[r2SCAN] LiNb₃O₈ (lithium triniobate) (P2₁/c, monoclinic): mean on site force constant (Li) = 33 N/m, mean on site force constant (Nb) = 500 N/m, mean on site force constant (O) = 224 N/m
[r2SCAN] F₅In₃O₂ (Pnma, orthorhombic): hole mass (along a) = 0.74 m_e
[r2SCAN] Cu₂Na₂PaSe₄ (C2/m, monoclinic): hole mass (at 2° from a) = 33 m_e, hole mass (along b) = 38 m_e
[r2SCAN] BO₂SeY(1 1 0) slab (Cmc2₁, orthorhombic), outermost layer Se, subsurface Y, from the bulk band edges: surface electron affinity = 2.78 eV
[PBEsol] ZrTi2VGe2 (P4mm): lowest optical phonon at the zone centre (negative if imaginary) = 105.4 cm⁻¹, resistivity from phonons at 300 K (in the basal plane) = 37.01 μΩ cm, resistivity from phonons at 300 K (along c) = 95.56 μΩ cm, electron-phonon coupling constant λ = 0.459, electrons' mean free path at 300 K = 2.846 nm
[HSE06] As₃Ba₃Y (P2₁/c, monoclinic): calculated band gap = 1.97 eV
[a dielectric-dependent hybrid + SOC] Ba0.5Pb0.5Hf0.75Sn0.25O3/YLuO3 on Ba0.5Pb0.5Hf0.75Sn0.25O3(001): hole barrier from the first layer into the second = -0.278 eV, calculated first layer's gap = 4.521 eV, calculated second layer's gap = 6.213 eV
[SCAN] Au₃NbSe₃Te (R3m, rhombohedral): mean electron mass = 0.21 electron masses
[r2SCAN] InN₇Sc₅Y (Cm, monoclinic), neutral interstitial lithium atom, 28 atoms per supercell: largest shift of a host atom = 0.298 Å
[HSE06] HfRuSbTc (F4̄3m, cubic): calculated band gap = 0.23 eV
[r2SCAN + SOC] Fe15Si (Pm-3m): orbital moments (spins along a, Si) = 0.003 μB
[r2SCAN+rVV10 shifted to the HSE06 gap] Cl₄IrNa (C2/m, monoclinic): refractive index at long wavelengths = 2.00, electronic permittivity = 3.99, refractive index at 589 nm = 2.06, birefringence at long wavelengths = 0.164, birefringence at 589 nm = 0.184, Abbe number = 19